Ba2Ir2In3 (space group C2/m); DFT-r2SCAN; absorption of a small sphere in water (400 to 700 nm) 17 μm²/μm³; absorption of a small sphere in water (700 to 1350 nm) 6.6 μm²/μm³
Cu9Zn2Ga (space group P4/mmm); DFT-r2SCAN; absorption of a small sphere in water (400 to 700 nm) 26 μm²/μm³; absorption of a small sphere in water (700 to 1350 nm) 0.79 μm²/μm³
Pd2PtSb (space group P4/mmm); DFT-r2SCAN; absorption of a small sphere in water (400 to 700 nm) 12 μm²/μm³; absorption of a small sphere in water (700 to 1350 nm) 4.5 μm²/μm³
AgCuZn<sub>2</sub> (space group P4/mmm, tetragonal); DFT-r2SCAN; absorption of a small sphere in water (400 to 700 nm) 21 μm²/μm³; absorption of a small sphere in water (700 to 1350 nm) 0.70 μm²/μm³
Ge<sub>3</sub>SrTa (space group P6<sub>3</sub>/mmc, hexagonal); DFT-r2SCAN; absorption of a small sphere in water (400 to 700 nm) 13 μm²/μm³; absorption of a small sphere in water (700 to 1350 nm) 4.4 μm²/μm³
YMgZn11 (space group C2/m); DFT-r2SCAN; absorption of a small sphere in water (400 to 700 nm) 8.4 μm²/μm³; absorption of a small sphere in water (700 to 1350 nm) 3.4 μm²/μm³
InPd<sub>2</sub>Sn (space group Pmmn, orthorhombic); DFT-r2SCAN; absorption of a small sphere in water (400 to 700 nm) 19 μm²/μm³; absorption of a small sphere in water (700 to 1350 nm) 5.8 μm²/μm³
Au<sub>6</sub>Si<sub>2</sub>Y (space group P4/mmm, tetragonal); DFT-r2SCAN; absorption of a small sphere in water (400 to 700 nm) 18 μm²/μm³; absorption of a small sphere in water (700 to 1350 nm) 5.0 μm²/μm³
AuBaSb (space group P6<sub>3</sub>/mmc, hexagonal); r2SCAN+rVV10; absorption of a small sphere in water (400 to 700 nm) 15 μm²/μm³; absorption of a small sphere in water (700 to 1350 nm) 2.1 μm²/μm³
AcAsO<sub>2</sub>Zr (space group Cmcm, orthorhombic); DFT-r2SCAN; absorption of a small sphere in water (400 to 700 nm) 6.7 μm²/μm³; absorption of a small sphere in water (700 to 1350 nm) 4.3 μm²/μm³
Ga<sub>7</sub>Sn (space group Fm-3m, cubic); DFT-r2SCAN; absorption of a small sphere in water (400 to 700 nm) 2.3 μm²/μm³; absorption of a small sphere in water (700 to 1350 nm) 0.79 μm²/μm³
Ga<sub>7</sub>Zn<sub>5</sub> (space group C2/m, monoclinic); DFT-r2SCAN; absorption of a small sphere in water (400 to 700 nm) 4.7 μm²/μm³; absorption of a small sphere in water (700 to 1350 nm) 1.5 μm²/μm³